At the r2SCAN shifted to the HSE06 gap level, LiSr2AgO4 (P4/mmm, no. 123) shows a long-wavelength refractive index of 2.12, a high-frequency dielectric constant ε∞ of 4.49, a n at 589 nm of 2.24, a birefringence Δn at long wavelengths of 0.394, a birefringence at 589 nm of 0.524 and an energy at which direct absorption first reaches 1 per micrometre of 3.09 eV.
According to r2SCAN meta-GGA, ScCr2Zn (C2, no. 5) has a highest magnetic moment on any atom of 3.24 μ_B, a magnetization of 0.00 T, an abs(P(EF)) of 0.00 % and an E(lowest non-FM order) − E(FM) of -503 meV per magnetic atom.
According to r2SCAN+rVV10, RbEuBr3 (I4/mcm, no. 140) has a computed lowest direct bandgap of 0.96 eV.
At the r2SCAN+U level, CrO (Cccm, no. 66) (at T = 600 K) shows a κ_lat of 20 W/mK, an isotopically pure lattice thermal conductivity of 21 W/mK, a lattice thermal conductivity κL for 100 nm grains of 13 W/mK, a lattice contribution to the thermal diffusivity of 6.2 mm²/s, an isochoric volumetric heat capacity of 3.28 MJ/(m³ K) and a Cv-weighted anharmonic phonon linewidth as % of frequency of 1.9.